Calculated properties

r2SCAN+U gives KPbCeCl6 [P-31c, #163] a unit cell volume (18 atoms) of 620.5 Å³ and a volume per atom of 34.47 Å³.
PBEsol predicts that GeBiTe2 [R-3m] has a unit cell volume (hexagonal axes, 12 atoms) of 340.8 Å³.
PBE predicts that IrCoAl2 [P4/mmm, #123] has a unit cell volume (Z = 1) of 50.85 Å³.
MACE-MPA-0 (machine-learned potential) gives Co2CuAgAl4 [C222, #21] a unit cell volume of 210.9 Å³ and a number of atoms in the cell of 16.